LDA predicts that 1T-iron dichloride [P-3m1] has a unit cell volume (Z = 1) of 55.60 Å³ and a volume per atom of 18.53 Å³. HSE06+D3 predicts that cubic aluminium antimonide has a unit cell volume of 225.7 Å³, a number of atoms in the cell of 8 and a volume per atom of 28.21 Å³. PBEsol predicts that Ti2HfN3 [Immm] has a unit cell volume (12 atoms) of 120.9 Å³ and a volume per atom of 10.07 Å³. MS1 gives MoWNbTa [F-43m] a volume of the unit cell of 264.3 Å³ and a number of formula units Z of 4. LAK predicts that zinc blende aluminum monophosphide [F-43m] has a volume of the conventional unit cell of 166.2 Å³ and a number of formula units Z of 4. r²SCAN predicts that Fe2Ni3Te2O12 [R3] has a unit cell volume (hexagonal axes) of 598.5 Å³ and a number of atoms in the cell of 57. r²SCAN predicts that Pd8Ge [I4/mmm] has a volume of the unit cell of 266.6 Å³, a number of formula units Z of 2 and a volume per atom of 14.81 Å³. PET-OMAD-S (machine-learned potential) gives Al4PSb2As [Pmm2] a unit cell volume (8 atoms) of 201.1 Å³. r²SCAN predicts that Co2Cu4K2S5 [I4/mmm] has a volume of the conventional unit cell (26 atoms) of 461.5 Å³. r2SCAN+rVV10 gives Y2MoO7 [P2_1/c] a conventional cell volume (Z = 4) of 479.2 Å³ and a volume per atom of 11.98 Å³. r²SCAN predicts that RbNa4CuO2Se [P4/mmm] has a conventional cell volume (Z = 1) of 196.1 Å³ and a volume per atom of 21.79 Å³. r²SCAN gives Mn3BeSr8Ge8O4S24 [I-4] a cell volume V of 2223 Å³, a number of formula units Z of 2 and a volume per atom of 23.16 Å³. GFN1-xTB (tight binding) predicts that In5P2As2Sb [R3m] has a cell volume V (hexagonal axes) of 854.8 Å³ and a number of formula units Z of 3. r²SCAN gives PbSe2 [I4/mcm] a volume of the conventional unit cell (Z = 4) of 327.4 Å³. GFN1-xTB (tight binding) predicts that Sn5Si3 [P3m1] has a cell volume V of 233.0 Å³ and a number of formula units Z of 1. GFN1-xTB (tight binding) predicts that SnGe [F-43m] has a cell volume V of 226.3 Å³, a number of atoms in the cell of 8 and a volume per atom of 28.28 Å³. r2SCAN+D4 gives Al2S2BrI [Pmm2] a volume of the conventional unit cell of 147.2 Å³ and a number of formula units Z of 1. vdW-DF2 predicts that barium zinc fluoride [Cmc2_1] has a unit cell volume (Z = 4) of 385.2 Å³. r²SCAN gives Ni3Pd7 [C2/m] a conventional cell volume of 277.1 Å³, a number of atoms in the cell of 20 and a volume per atom of 13.86 Å³. PBE+U predicts that Mn3LiO4 [C2/m] has a unit-cell volume of 336.0 Å³ and a number of atoms in the cell of 32. r²SCAN gives Be4CsAs3 [P4/mmm] a unit cell volume of 151.2 Å³, a number of atoms in the cell of 8 and a volume per atom of 18.90 Å³. r²SCAN predicts that MoPr2Te4O14 [P-1] has a conventional cell volume (Z = 2) of 685.9 Å³. HSE06 predicts that ZnSrGe2O6 [R-3] has a unit cell volume (hexagonal axes, 30 atoms) of 396.2 Å³. PBEsol gives lead zirconate titanate 50/50 [Pmm2] a unit cell volume of 135.8 Å³, a number of atoms in the cell of 10 and a volume per atom of 13.58 Å³. PET-MAD-S 1.6 (machine-learned potential) predicts that Ga2Fr2Sb2O [C2/m] has a unit cell volume of 450.7 Å³, a number of atoms in the cell of 14 and a volume per atom of 32.19 Å³. HSE06 gives MnNiF6 [R-3] a unit cell volume (hexagonal axes, Z = 3) of 293.5 Å³. r²SCAN gives ScYN2 [P4/mmm] a unit-cell volume of 52.52 Å³ and a number of atoms in the cell of 4. r²SCAN gives AgF [P63/mmc] a cell volume V of 56.68 Å³ and a number of atoms in the cell of 4. r2SCAN+U predicts that PdMnK2F6 [P2_1/c] has a unit cell volume of 297.4 Å³ and a number of atoms in the cell of 20. LDA predicts that PbTi2Sr3O9 [P4/mmm] has a cell volume of 189.4 Å³ and a number of atoms in the cell of 15. PBEsol gives Sn5S2Te3 [R-3m] a volume of the conventional unit cell (hexagonal axes) of 835.8 Å³ and a number of formula units Z of 3. PET-OMat-S (machine-learned potential) gives TaTiGeSi3 [C222] a unit-cell volume of 357.6 Å³, a number of atoms in the cell of 24 and a volume per atom of 14.90 Å³.